Simulation summary

crystal	symmetry	system	functional	result
AgPd8La3	No. 160	-	r²SCAN	mean interband ε2 from 800 to 2500 nm 38
Cs2Pu3O8(SeO3)2	P-1	-	r²SCAN	hole mass (at 17° from the normal to the bc plane) 4.0 m_e; hole mass (at 13° from [1−1−1]) 7.5 m_e
Ga2InN3	No. 9	-	r²SCAN	nearest neighbours (Ga–N) 1.94 Å; nearest neighbours (In–N) 2.13 Å
Zn2Mg4S4TeSe	No. 8	+1.5% [001]/[010] shear strain	HSE	computed band gap 3.51 eV
AlCdSbS	No. 160	Ni atom occupying an Al lattice site	HSE	transition level above valence band (0/-1) 0.38 eV; transition level below conduction band (0/-1) 0.67 eV
FeSi-type RuSi	No. 198	Ir atom occupying a Ru lattice site, 1 in every 16 substituted	r²SCAN	computed gap between filled and empty levels 0.000 eV
BaSi2O2N2	No. 60	C atom occupying a N lattice site	r²SCAN with HSE06 band edges	emission width at 300 K (hole capture at charge -1) 0.73 eV
MoS2 monolayer on a Mg(10-10) electrode	-	-	r²SCAN+rVV10	unrelaxed work of separation 0.649 J/m²; spacing 2.36 Å; work function of the contact 3.77 eV
AgI	No. 216	electron carriers	HSE06 + SOC	Seebeck coefficient at 900 K (doping 1e+18 per cm³) -441 μV/K; Seebeck coefficient at 900 K (doping 1e+19 per cm³) -249 μV/K; Seebeck coefficient at 900 K (doping 1e+20 per cm³) -94 μV/K
KN3	No. 166	-	SCAN+rVV10	computed smallest direct gap 4.863 eV
AuIrY2C	No. 123	Ni atom occupying an Au lattice site, 25% Ni substitution	r²SCAN	density of states within about 0.4 eV of the Fermi level 0.373 states/eV per atom
ordered Sc0.25Al0.75N	No. 31	-	HSE	volume 11.2 Å³ per atom
κ-Ga2O3	-	-	r²SCAN	distance to the next valence band 0.00 eV
K4HF3	Pm-3m	-	GGA-PBEsol	volume 19.2 Å³ per atom
R-3m BaGeF6(11-20) on Pbcn CaB2O4(101)	-	-	r²SCAN+rVV10	work of separation 0.45 J/m²; shortest distance across 2.19 Å; interface dipole -0.23 eV
Li6O5AsBr	No. 216	-	r²SCAN shifted to the HSE06 gap	refractive index at long wavelengths 1.69; electronic permittivity 2.84; refractive index at 589 nm 1.71; Abbe number 49; onset of direct absorption at 1 per μm 5.67 eV; computed onset above band gap 0.03 eV